Simulation summary

compound & space group & case & observed & theory & remark & specific surface energy [J m-2] \\
\hline
Sc3Ga & P63/mmc & (0001) surface, 9.8 Å film & - & r2SCAN meta-GGA & - & 1.30 \\
antimony monoiodide(40$\bar{1}$) & C2/m & - & - & r²SCAN+rVV10 & - & 0.16 \\
lanthanum aluminate(310) & I4/mcm & - & - & r2SCAN meta-GGA & - & 1.57 \\
rhombohedral antimony telluride(0001) & - & - & - & r²SCAN+rVV10 & - & 0.17 \\
MgIrSb(111) & F$\bar{4}$3m & - & - & r2SCAN meta-GGA & - & 0.94 \\
cesium hexafluoroiodate(V) & R$\bar{3}$ & (11$\bar{2}$0) surface, 8.1 Å film & - & DFT (PBEsol) & - & 0.03 \\
YSe$_5$(010) & Cmcm & - & - & r²SCAN+rVV10 & - & 0.18 \\
Zn2GeS4 & I-4 & (001) surface & - & r2SCAN meta-GGA & - & 0.61 \\
BaTi2O5 & Pnma & (010) surface, ending in BaTi2O5 over BaTi2O5 & - & r2SCAN meta-GGA & - & 0.84 \\
Sr$_5$Nb$_2$O$_{10}$(110) & Cmc2$_1$ & - & - & r2SCAN meta-GGA & - & 0.83 \\
Co4Au5 & I4/mmm & (110) surface & - & r2SCAN meta-GGA & perhaps lowered by a distortion & 1.08 \\
LaInPO(0001) & R$\bar{3}$m & O-terminated, with La beneath & - & r2SCAN meta-GGA & - & 0.90 \\
Ti$_9$O$_2$N$_4$(11$\bar{2}$3) & P$\bar{3}$c1 & - & - & r2SCAN meta-GGA & - & 2.06 \\
NaClF2 & R-3m & (10-10) surface, 8.6 Å film & - & PET-MAD-S 1.6+D3(BJ) (machine-learned potential) & - & 0.40 \\
Y$_3$BiS$_6$(10$\bar{1}$) & P2$_1$/m & - & - & r2SCAN meta-GGA & - & 0.47 \\
Sr$_3$Lu$_4$O$_9$(01$\bar{1}$5) & R32 & - & - & r2SCAN meta-GGA & - & 1.19 \\
lime (calcium oxide) & - & (100) surface, CaO-terminated, with CaO beneath & CaO (Fm-3m): mean surface energy 1.31 J/m² (296 K, total surface energy, heat of solution) & r2SCAN meta-GGA & - & 0.79 \\
PaPt3 & P63/mmc & (0001) surface & - & r2SCAN meta-GGA & - & 1.45 \\
FeCo4Ga & P3m1 & (0001) surface & - & r2SCAN meta-GGA & - & 2.13 \\
BaSnS$_2$(100) & P2$_1$/c & S-terminated, with Sn and S beneath & - & r²SCAN+rVV10 & - & 0.52 \\
CaCu$_2$Al(01$\bar{1}$2) & R$\bar{3}$m & - & - & r2SCAN meta-GGA & - & 1.05 \\
Y$_2$AgAlO$_5$(11$\bar{2}$0) & P$\bar{6}$m2 & - & - & r2SCAN meta-GGA & - & 0.96 \\
Al$_2$SiTe(010) & Pna2$_1$ & - & - & r2SCAN meta-GGA & - & 0.65 \\
chalcopyrite MgSnAs2 & I-42d & (110) surface & - & r2SCAN meta-GGA & - & 0.66 \\